Computed values

hybrid DFT (HSE06) run on rhombohedral GaIrRuCr [R3m, rhombohedral], -2% uniaxial strain along [1-100] finished: net spin moment = 0.00 Bohr magnetons per atom
B3PW91 run on In2SeS [P2/m] finished: computed VBM–CBM gap = 2.33 eV
DFT (r2SCAN) run on K3Hg2Cl2F5 [I4/mmm] finished: number of electrons in occupied 3p states per K atom = 6.0, K 3p-band center vs. VBM (occupied states) = -12.06 eV, number of electrons in occupied 5d states per Hg atom = 9.9, Hg 5d-band center vs. VBM (occupied states) = -4.65 eV, number of electrons in occupied 3p states per Cl atom = 5.6, Cl 3p-band center vs. VBM (occupied states) = -1.78 eV
DFT (r2SCAN) run on monoclinic SnNa₃Si₃O₉F [C2/m, monoclinic] finished: effective mass of electrons = 0.54 mₑ
r2SCAN+rVV10 run on monoclinic Zn₃Te₂Se [Cc, monoclinic], (133̄)-oriented surface, outermost layer half a layer of Zn, subsurface Zn₄Te₄Se₂, from the bulk band edges finished: surface EA = 3.84 eV
r2SCAN+rVV10 run on hexagonal MoWTe₂S₂ [P6̄m2, hexagonal] finished: free-carrier plasma frequency = 0.42 eV, RMS Fermi velocity = 1.73 ×10⁵ m/s, resistivity–mean free path product (ρλ) = 546 ×10⁻¹⁶ Ω m², minimum plasma energy ħω_p = 0.01 eV, maximum Drude plasma frequency = 0.51 eV, resistivity scaling figure of merit ρλ for the best axis = 364 ×10⁻¹⁶ Ω m²
r2SCAN shifted to the HSE06 gap run on Hf2RhIrAs2 [Pm] finished: computed onset energy in excess of the band gap E_g = 0.04 eV, absorption threshold for vertical transitions at α = 10 μm⁻¹ = 2.08 eV, 589 nm absorption coefficient due to k-conserving transitions = 10 per μm, limiting efficiency of a 0.5-micrometre-thick solar cell based on the direct absorption spectrum = 16.8 %
r2SCAN+rVV10 with HSE06 band edges run on monolayer HfS₃ stacked on monolayer HfSeS (remark: this method failed a lab check: barrier for holes) finished: valence band lineup (HfSeS measured from HfS₃) = 0.439 eV